Computed values

Q: What does SevenNet-l3i5 (machine-learned potential) give for HfMoGe (Pnma) (+1.5% uniaxial strain along [010], other dimensions held)?
A: The E_strain is 2.298 meV atom⁻¹ and the uniaxial normal stress (compression negative) is 2.786 GPa.

Q: What does r2SCAN give for TlScIn2F6 (R-3)?
A: The ΔH_f is -2.79 eV per atom.

Task: estimate the r2SCAN result for Mg14GaBi (P-6m2, hexagonal).
Answer: spectral reflectance R(λ) at 450 nm 86 %, spectral reflectance R(λ) at 550 nm 85 %, spectral reflectance R(λ) at 633 nm 85 % and spectral reflectance R(λ) at 650 nm 85 %

Task: estimate the r2SCAN result for RbLi2P (Pmmn).
Answer: principal EFG component V_zz at the Rb site -4.17 ×10²¹ V/m², EFG asymmetry parameter η at the Rb site 0.20, magnitude of C_Q(Rb) 13.4 MHz, highest NQR transition frequency for Rb 6.77 MHz, principal EFG component V_zz at the Li site 0.34 ×10²¹ V/m² and EFG asymmetry parameter η at the Li site 0.01

Task: estimate the r2SCAN result for Ba2LaTaO6 (R-3, rhombohedral) (biaxially strained by -3% in the (0001) plane).
Answer: volume 15.9 Å^3/atom

Q: What does r2SCAN+rVV10 give for ZnO(10-10) [P63mc]/AlInN2(010) [Pmc21] [wurtzite (10-10)]?
A: The work per unit area to separate the interface into two free surfaces is 3.03 J m⁻², the shortest interatomic distance across the interface is 1.98 angstrom and the interfacial dipole is 0.316 eV.

Q: What does PBEsol give for a Rb2TiCl4Br2(100) slab (I4/mmm, tetragonal) (7.1 Å thick film)?
A: The E_vac − E_CBM is 4.77 eV.

Task: estimate the r2SCAN result for a Ba4Nb2O9(10-14) slab (P63/m, hexagonal) (outermost layer 3 O, subsurface NbO2, from the bulk band edges).
Answer: E_vac − E_CBM 1.04 eV

Task: estimate the r2SCAN result for Sr5AgGa2 (I4/mcm, tetragonal).
Answer: principal EFG component V_zz at the Ag site -4.77 ×10²¹ V/m², EFG asymmetry parameter η at the Ag site 0.00, principal EFG component V_zz at the Ga site -6.36 ×10²¹ V/m², EFG asymmetry parameter η at the Ga site 0.70, magnitude of C_Q(Ga) 26.3 MHz and highest NQR transition frequency for Ga 14.2 MHz

Q: What does r2SCAN give for SrMg2AuSi (I4mm)?
A: The bare plasma frequency ω_pl is 4.69 eV, the root-mean-square Fermi velocity is 7.26 ×10⁵ m/s, the interconnect figure of merit ρλ is 17.2 ×10⁻¹⁶ Ω m², the ω_p,min is 3.90 eV, the max. plasma freq. is 5.95 eV and the best-axis ρλ is 12.2 ×10⁻¹⁶ Ω m².

Task: estimate the r2SCAN+rVV10 with HSE06 band edges result for P4/nmm BiOBr(001) on P63/mmc MoSe2(0001).
Answer: hole barrier from BiOBr into MoSe2 -2.47 eV and electron barrier from MoSe2 into BiOBr -1.08 eV

Q: What does HSE06 give for the inner-shell 2p3/2 electrons of Si atoms in chalcopyrite cadmium silicon diarsenide (I-42d, tetragonal)?
A: The binding energy E_B (E_VBM = 0) is 99.87 eV.

Q: What does r2SCAN+rVV10 give for V2AlC(0001) [P63/mmc]/LaYO3(110) [Pnma] (remark: this method failed a lab check: work of separation)?
A: The work per unit area to separate the interface into two free surfaces is 1.86 J m⁻².

Q: What does r2SCAN+rVV10 give for Rb2ZnBr4 (Pnma)?
A: The E_above_hull is 0.0 meV atom⁻¹, the atomisation energy per atom is 2.95 eV per atom and the crystal density is 3.87 g/cm3.

Q: What does r2SCAN give for Zr3Ni2 (P4/mbm, tetragonal)?
A: The 4d orbital population per Zr atom (occupied states) is 3.1, the normalized first moment of the occupied Zr 4d projected density of states about E_F is -1.94 eV, the 3d orbital population per Ni atom (occupied states) is 8.8 and the normalized first moment of the occupied Ni 3d projected density of states about E_F is -2.32 eV.

Task: estimate the HSE06 + spin-orbit coupling result for conduction-band electrons in BaSr2Sc2O6 (I4/mmm, tetragonal).
Answer: highest power factor normalised by the relaxation time at 300 K 5.8 ×10¹⁰ W/(m K² s), highest power factor normalised by the relaxation time at 600 K 12 ×10¹⁰ W/(m K² s) and highest power factor normalised by the relaxation time at 900 K 17 ×10¹⁰ W/(m K² s)